VPd₂Pt₉ (P4/mmm); r2SCAN; quadrupole coupling size (Pd) 26.8 MHz; highest NQR line (Pd) 8.05 MHz
SrHfSi3O9 (P-6c2), N on O's site, site 6k at 0.42 0.29 0.25; r2SCAN with HSE06 band edges (remark: further charges may be stable); unpaired electrons (charge 0) 1; unpaired electrons (charge -1) 0.00
tetragonal perovskite BaTiO₃, substitutional chromium impurity at the barium site; DD-RSH-CAM (remark: further charges may be stable; By its imaginary polar vibration the perfect crystal would distort at 0 K, and these numbers are for the undistorted form); transition level above valence band (+3/+1) 0.93 eV; transition level below conduction band (+3/+1) 3.41 eV; transition level above valence band (+1/0) 2.53 eV; transition level below conduction band (+1/0) 1.81 eV
U₂SbO₂ (I4/mmm); r2SCAN; magnetisation 0.60 T; spin polarisation at Fermi level 100 %